First-principles data

[rev-vdW-DF2] tetragonal barium tetrafluorostannate: net magnetic moment per formula unit = 0.00 μB
[DFT (PBE)] BaTh₂Ir₃ in Cmcm: total magnetic moment = 0.00 μB/formula unit
[DFT (r2SCAN)] AgFe₂Se₃ in Pnma: total spin moment = 0.00 μB/formula unit
[DFT (r2SCAN)] CrAl₆ in Cmcm: magnetic moment = 0.00 μB/formula unit
[r2SCAN+rVV10] Be2AlAsSe2 in Pmn21: net moment = 0.00 μB/formula unit
[DFT (r2SCAN)] Ca₄IrGa₁₂ in Im-3m: total spin moment per formula unit = 0.00 μB
[DFT (r2SCAN)] NdGaSb₂ in I-42d (remark: 4f moments left out): total magnetic moment = 0.00 μB per formula unit
[optB88-vdW] Ni₃Pt₄Cu in P4/mmm (remark: another spin order may be lower): net magnetic moment = 2.84 μB per formula unit
[DFT (LDA)] AlVTe₄ in P-6m2 (remark: another spin order may be lower): magnetic moment = 0.85 μB/formula unit
[DFT (PBEsol)] Ba₂ULi₂S₅ in C2/m (remark: other calculations of this phase find no net moment): magnetic moment = 2.0 μB per formula unit
[DFT (r2SCAN)] SrOs₄B₄ in P4₂/n (remark: the magnetic order is undecided): total magnetic moment = 0.7 μB/formula unit
[DFT (PBEsol)] CrRu₃Al₂ in Cmmm: net magnetic moment per formula unit = 0.81 μB
[r2SCAN+U] Li₃MnSbO₆ in C2: total spin moment = 0.00 μB/formula unit
[DFT (PBE)] LaSn in Cmcm: net moment = 0.00 μB per formula unit
[DFT (LDA)] MnPtO3 in R-3: magnetic moment per formula unit = 0.00 μB
[PBEsol+SOC] Pu₄BiSb₃ in Pm-3m (remark: another spin order may be lower): net moment = 18.75 μB/formula unit
[r2SCAN+rVV10] demicheleite-(Br) (BiSBr) in Pnma: net moment = 0.00 μB per formula unit
[DFT (r2SCAN)] TaVAl2 in P4/mmm: net magnetic moment = 0.00 μB/formula unit
[DFT (r2SCAN)] Ta₂FeB₂ in P4/mbm: net moment per formula unit = 0.00 μB
[DFT (r2SCAN)] LaNiCd in Cmcm: net magnetic moment = 0.00 μB per formula unit
[r2SCAN+U] LiAgMnCl₄ in Imma: total spin moment per formula unit = 0.00 μB
[DFT (r2SCAN)] ZnBe(SeCN)₄ in P-4: net magnetic moment = 0.00 μB per formula unit
[DFT (r2SCAN)] GdPd in Cmcm (remark: the magnetic order is undecided): total magnetic moment = 7.43 μB/formula unit
[r2SCAN+rVV10] GaNbO₃ in R-3: net moment per formula unit = 0.00 μB
[DFT (r2SCAN)] θ-tantalum nitride in P-6m2: net moment per formula unit = 0.00 μB
[PBE0] CdClF in P4/nmm: total magnetic moment = 0.00 μB per formula unit
[DFT (PBEsol)] spherocobaltite (cobalt carbonate): magnetic moment = 0.00 μB/formula unit
[DFT (PBE)] Fe3NiN in Pm-3m: magnetic moment per formula unit = 7.97 μB
[HSE12s] SbNiF₆ in R-3 (remark: another spin order may be lower): magnetic moment = 1.00 μB/formula unit
[vdW-DF3-opt2] KTa₃S₆ in P-62m: magnetic moment = 0.00 μB per formula unit
[DFT (r2SCAN)] HgAl₂O(BO₃)₂ in R32: total spin moment = 0.00 μB/formula unit
[hybrid DFT (HSE06)] PbSiTeO6 in P312: total magnetic moment = 0.00 μB per formula unit